DFT results

Mn2Rh3O8H (space group R-3m, #166) was studied in r²SCAN, where its noncollinear stabilization energy relative to the most stable collinear configuration equals 11.9 meV per magnetic atom, its energy gain of noncollinear order at fixed geometry equals 22.6 meV per magnetic atom, its energy lowering from the most stable planar or collinear to a non-coplanar spin structure equals 0.0 meV per magnetic atom, its stabilisation energy of the lowest-energy order found (collinear or non-collinear) with respect to the candidate's own magnetic order equals 19.2 meV per magnetic atom, its angle between moments on the nearest non-collinearly aligned neighbours equals 120 deg and its m_net per magnetic atom (spins free to rotate) equals 0.00 Bohr magnetons.